PBEsol gives rhombohedral Re<sub>3</sub>TaS<sub>4</sub>Te<sub>4</sub> (R3m, No. 160) a unit-cell volume (hexagonal axes) of 776.3 Å³ and a number of formula units Z of 3.
rev-vdW-DF2 gives SrAlSi (P-6m2) a unit-cell volume (Z = 1) of 73.41 Å³.
MS-B86bl gives cubic Co<sub>3</sub>V (Pm-3m, No. 221) a unit-cell volume of 42.11 Å³ and a number of atoms in the cell of 4.
r2SCAN+D3(BJ)+SOC gives La6ZnGaIn4 (I4/mmm) a unit-cell volume (Z = 2) of 694.3 Å³ and a volume per atom of 28.93 Å³.